Computed values

MACE-MPA-0 (machine-learned potential) run on LuTaN2 (P63/mmc) finished: formation enthalpy = -1.64 eV atom⁻¹
DFT (r2SCAN) run on Y2Mg2Cu3 (C2/m) finished: ρλ product along the least favorable axis = 30.7 ×10⁻¹⁶ Ω m²
r²SCAN+rVV10 run on C2H4LiO5P (P21/c), (001) surface, H termination above LiO finished: occupied surface-state energy referenced to the valence band top = 0.11 eV, tensile surface stress τ averaged over in-plane directions = 0.7 N/m
HISS+SOC run on Ca2AuAg (P4/mmm) finished: density of states N(E) averaged over approximately EF ± 0.2 eV = 0.569 states/eV per atom, mean Fermi speed = 6.216 10⁵ m/s
DFT (r2SCAN) run on fluorite-type CaF2, diffusion of Ca-site Zn via Ca vacancies, q=-2 (remark: this method missed its lab check) finished: three-dimensional diffusion barrier = 1.71 eV
r²SCAN with HSE06 band edges run on karrooite (MgTi2O5), point defect V_Ti, in the growth that favours it most (remark: further charges may be stable) finished: energy of formation for net charge +2 with the electron chemical potential at the VBM = 4.13 eV, energy of formation for net charge +1 with the electron chemical potential at the VBM = 4.71 eV, energy of formation for net charge 0 with the electron chemical potential at the VBM = 5.92 eV, energy of formation for net charge -1 with the electron chemical potential at the VBM = 7.52 eV, energy of formation for net charge -2 with the electron chemical potential at the VBM = 9.73 eV, energy of formation for net charge -3 with the electron chemical potential at the VBM = 12.19 eV
DFT (HSE06) run on Zn2V3O8 (P63mc) finished: HSE06 starting-point band gap for G0W0 = 2.41 eV
HSE06+D3 run on CS2 (Pa-3), +1.6% biaxial strain in the (001) plane finished: volume per atom = 31.1 Å^3/atom
DFT (PBEsol) run on Mg2ZnCdPt2O8 (Imm2), +0.5% uniaxial strain along [010] finished: wavenumber of the lowest-lying optical phonon at the Brillouin zone centre (negative if imaginary) = 107.6 cm-1
r²SCAN with HSE06 band edges run on Pt3Ga on Ge(001) (remark: this method failed its lab check) finished: electron Schottky barrier = 0.55 eV, hole Schottky barrier = 0.10 eV
r²SCAN with HSE06 band edges run on cristobalite-like BPO4, point defect F_O finished: zero-phonon transition energy for hole capture by the q = -1 defect = 5.25 eV, Franck–Condon shift for hole capture at charge -1 = 1.56 eV, average phonon energy for hole capture in charge state -1 = 93 meV, Huang–Rhys factor (lower bound) for hole capture in the -1 charge state = 16.7, classical nonradiative hole-trapping barrier (defect charge -1 before capture) = 2.19 eV, photoluminescence peak energy for radiative recombination of a valence-band hole with the defect in charge state -1 = 3.70 eV
DFT (r2SCAN) run on KCo2As2 (I4/mmm) finished: modulus of elasticity in shear = 35.5 GPa, Young modulus = 87.2 GPa, lateral contraction ratio ν = 0.23, density = 5.33 g/cm^3, bulk modulus = 50.4 GPa, A^U = 0.87
DFT (PBEsol) run on PdTl2Br4Cl2 (I4/mmm) finished: formation enthalpy = -0.70 eV atom⁻¹
r²SCAN+rVV10 run on HgI3 (C2) finished: mean Hg Bader volume = 26.9 Å³, mean I Bader volume = 44.9 Å³
HSE06+BSE run on RbBrF6 (R-3m), on the lattice of CsBrF6 finished: lowest direct exciton binding energy = 3.052 eV, lowest optically allowed excitonic transition energy = 2.856 eV
DFT (r2SCAN) run on RuP3 (P-1) finished: K0 = 170 GPa
r²SCAN+rVV10 with HSE06 band edges run on ICl3 (P21/c), Se on Cl's site, site 4e at 0.29 0.08 0.32 finished: zero-phonon transition energy for hole capture by the q = -1 defect = 1.66 eV, Franck–Condon shift for hole capture at charge -1 = 0.60 eV, photoluminescence peak energy for radiative recombination of a valence-band hole with the defect in charge state -1 = 1.06 eV, spectral width of the emission at T = 300 K (h⁺ capture, initial q = -1) = 0.42 eV
DFT (r2SCAN) run on Pd2PtAg (R3m) finished: avg. spin mag. moment per Pt (own + induced) = 0.26 μB
r²SCAN+rVV10 run on In2TeS2 (I41md), at 600 K finished: κ_lat = 0.81 W/m-K, lattice thermal conductivity κ_pure of isotopically pure material = 0.81 W/m-K, lattice thermal conductivity of a polycrystal with 100 nm grains = 0.61 W/m-K, lattice contribution to the thermal diffusivity = 0.62 mm²/s, volumetric heat capacity at constant volume = 1.31 MJ/(m³ K), heat-capacity-weighted anharmonic linewidth-to-frequency ratio in percent = 4.9
DFT (r2SCAN) run on Hf2Zn2Ga (Cmmm) finished: bare Drude plasma energy = 3.62 eV, minimum unscreened plasma energy over polarizations = 3.26 eV, lowest plasmon frequency = 16.33 eV, solar energy absorption of an opaque layer = 45 %, daylight transmission at 10 nm thickness = 25 %, energy width ΔE of the hyperbolic window = 0.00 eV
DFT (r2SCAN) run on Ca3CuZn3 (C2/m) finished: absorption cross section per unit volume of a small sphere in water from 400 to 700 nm = 34 μm²/μm³, absorption cross section per unit volume of a small sphere in water from 700 to 1350 nm = 4.1 μm²/μm³
hybrid DFT (HSE06) run on C4H8CrO5 (C2/c) finished: max. abs. magnetic moment per Cr atom (within atomic spheres) = 2.92 μB
MACE-MPA-0 (machine-learned potential) run on Lu2ScSn3O6 (C2/m) finished: wavenumber of the lowest-lying optical phonon at the Brillouin zone centre (negative if imaginary) = 28.45 cm-1
DFT (r2SCAN) run on LaAg(SeO4)2 (P-1) finished: electric field gradient Vzz at Ag = 5.98 ×10²¹ V/m², electric field gradient asymmetry η at the silver nucleus = 0.28, electric field gradient Vzz at La = 10.7 ×10²¹ V/m², electric field gradient asymmetry η at the lanthanum nucleus = 0.62, unsigned quadrupole coupling constant (QCC) of La = 53.2 MHz, highest NQR transition frequency for La = 10.9 MHz
DFT (r2SCAN) run on In5AlP5Sb (Pmm2), -1% uniaxial strain along [100] finished: conduction-band effective mass = 0.09 mₑ
DFT (r2SCAN) run on Ba2Pd6AgSi (C2/m) finished: volume per atom = 21.9 Å^3/atom
DFT (r2SCAN) run on ordered Hf0.5Ti0.5O2 (P-1) finished: mean Bader charge on hafnium atoms = 2.74 e, mean Bader charge on titanium atoms = 2.36 e, mean Bader charge on oxygen atoms = -1.27 e
r²SCAN+rVV10 run on K4ScNp3S8 (R-3m) finished: VB effective density of states at 300 K = 5.6e+19 per cm³, separation of the two highest valence bands in the VBM spin channel = 0.00 eV, energy offset to the valence-band maximum of the other spin channel = 2.21 eV
DFT (r2SCAN) run on monoclinic ZrO2 (P21/c), Nb_Zr-N_O (remark: N_O–Nb_Zr(+5) may not be converged) finished: (+3/+5) CTL above the VBM = 0.54 eV
DFT (r2SCAN) run on Mg14NbSn (Amm2) finished: interstitial electron count per f.u. = 0.99
DFT (r2SCAN) run on Sc4SnBiN (Cmcm) finished: net magnetic moment μ = 0.24 μ_B/atom
DFT (PBEsol) run on Zr2Ag3Ge (Pmm2) finished: K0 = 126 GPa